DFT results

r2SCAN+U gives Mo4GaLiO8 (space group #216) a volume of the unit cell (Z = 4) of 660.2 Å³.

LDA gives Ga2Al3N3As2 (space group #8) a cell volume V (20 atoms) of 284.3 Å³ and a volume per atom of 14.22 Å³.

r2SCAN+U gives TcMnCl6 (space group #148) a unit cell volume (hexagonal axes) of 544.3 Å³ and a number of atoms in the cell of 24.

r²SCAN gives NiCoGe2Si2 (space group #160) a cell volume V (hexagonal axes) of 247.4 Å³ and a number of formula units Z of 3.

PET-OMat-S (machine-learned potential) gives cadmium thiogallate (Ga2CdS4) a volume of the conventional unit cell of 330.6 Å³ and a number of atoms in the cell of 14.

PBE predicts that SiO2 (space group I41/amd) has a unit cell volume of 106.3 Å³ and a number of formula units Z of 4.

PBEsol gives ZrNb6 (space group I4/mmm) a conventional cell volume of 253.8 Å³, a number of formula units Z of 2 and a volume per atom of 18.13 Å³.

PET-OMat-S (machine-learned potential) gives In6WTi (space group #12) a unit cell volume of 337.7 Å³ and a number of formula units Z of 2.